We ran r²SCAN+rVV10 on Ag3InCl8 in C2/m and found that its exfoliation energy is 13.4 meV/Å^2, its exfoliation energy is 57 meV per atom, its single-layer electronic density of states at the Fermi energy is 0.55 per eV per atom, its work function of the layer is 6.95 eV and its net magnetic moment of the monolayer is 0.80 μB per formula unit.

We ran r²SCAN+rVV10 on C6H4KNO3 in P2_1/c and found that its exfoliation energy is 11.3 meV/Å^2, its exfoliation energy is 10 meV per atom, its monolayer E_vac − E_VBM is 4.88 eV and its E_vac − E_CBM (monolayer) is 2.93 eV.

When RhV3Te8 in C2/m is calculated with r²SCAN+rVV10, the exfoliation energy is 21.7 meV/Å^2, the exfoliation energy is 83 meV per atom, the vacuum level shift ΔE_vac across the layer is 0.01 eV, the out-of-plane distance between a layer's outermost nuclei is 3.75 angstrom and the layer-to-layer distance in the crystal is 6.75 angstrom.

We ran r²SCAN+rVV10 on In(TeO3)Br in P21/c and found that its exfoliation energy is 22.9 meV/Å^2, its exfoliation energy is 47 meV per atom, its monolayer E_vac − E_VBM is 7.13 eV and its E_vac − E_CBM (monolayer) is 3.34 eV.

We ran r²SCAN+rVV10 on YTe3 in Cmcm and found that its exfoliation energy is 23.5 meV/Å^2 and its exfoliation energy E_exf (dispersion term omitted) is 5.89 meV/Å^2.

We ran r²SCAN+rVV10 on InSb3S6 in Cmc2_1 and found that its exfoliation energy is 24.6 meV/Å^2, its exfoliation energy is 92 meV per atom, its exfoliation energy E_exf with the layer frozen at its bulk geometry is 29.8 meV/Å^2 and its monolayer E_vac − E_VBM is 6.11 eV.

We ran r²SCAN+rVV10 on Cu2P8Se3Br2 in Pbcm and found that its exfoliation energy is 18.1 meV/Å^2, its exfoliation energy is 50 meV per atom, its monolayer E_vac − E_VBM is 5.44 eV and its E_vac − E_CBM (monolayer) is 3.81 eV.

When Ge4SeS3 in P-1 is calculated with r²SCAN+D4, the exfoliation energy is 26.7 meV/Å^2 and the exfoliation energy E_exf (dispersion term omitted) is 12.74 meV/Å^2.

We ran r²SCAN+rVV10 on CoPdTe4 in C2/m and found that its exfoliation energy is 36.4 meV/Å^2, its exfoliation energy is 162 meV per atom, its exfoliation energy for a more favorable stacking order is 36.7 meV/Å^2, its single-layer electronic density of states at the Fermi energy is 0.28 per eV per atom and its work function of the layer is 5.07 eV.

When CaHAsO4·H2O in Pbcn is calculated with r²SCAN+rVV10, the exfoliation energy is 27.0 meV/Å^2, the exfoliation energy is 37 meV per atom, the exfoliation energy E_exf with the layer frozen at its bulk geometry is 35.9 meV/Å^2 and the monolayer E_vac − E_VBM is 8.41 eV.

We ran r²SCAN+D4 on ZnMoTeO6 in P2_12_12 and found that its exfoliation energy is 29.16 meV/Å^2.